First-principles data

When La₃AuSiS₇ (10-10) [P6₃] (outermost layer half a layer of Au, subsurface S, from the bulk band edges) is calculated with r2SCAN, the surface electron affinity (EA) is 3.4 eV. When the (100) surface of Bi12GeO20 [I23] (ending in half a plane of O over 2 O, from the bulk band edges) is calculated with HSE06, the surface electron affinity (EA) is 1.8 eV. When PbTe₂ (110) [Pa-3] (outermost layer half a layer of Pb₂Te₂, subsurface Te, from the bulk band edges) is calculated with r2SCAN+rVV10, the surface electron affinity (EA) is 3.8 eV. We ran LAK on a sheet of B2NSb (+2.25% biaxial strain in its plane) and found that its electron affinity (EA) is 4.2 eV.